Computed values

DFT-r2SCAN run on As2F14K4Sn (P-1) finished: mean atomic volume = 16.0 A^3/atom
DFT-r2SCAN run on Hf2Pd3Zn2 (C2/m) finished: mean atomic volume = 16.8 A^3/atom
DFT-HSE06 run on Ga2N4ScY (Pmm2) finished: mean atomic volume = 13.7 A^3/atom
DFT-HSE06 run on Zr2N2Te (P63/mmc) finished: mean atomic volume = 16.5 A^3/atom
r²SCAN+rVV10 run on anti-K2NiF4-type As2Ca4O finished: mean atomic volume = 22.3 A^3/atom
DFT (LDA) run on Al3SSe (P2/m) finished: mean atomic volume = 18.9 A^3/atom
DFT-r2SCAN run on Au3Fe4Pt2 (Imm2) finished: mean atomic volume = 14.9 A^3/atom
r²SCAN+rVV10 run on NiPd7 (Fm-3m) finished: mean atomic volume = 14.3 A^3/atom